Calculated properties

## TmBi2O4Br (space group P4/mmm)
DFT (r2SCAN) results
remark: 4f moments left out
magnetic moment: 0.0 μB per atom

## Hf2ON2 (space group R-3m)
hybrid DFT (HSE06) results
magnetic moment: 0.0 μB per atom

## CuReO4 (space group P3_121)
r2SCAN+U results
magnetic moment: 0.0 μB per atom

## Ca2RhN2 (space group C2/m)
DFT (r2SCAN) results
magnetic moment: 0.0 μB per atom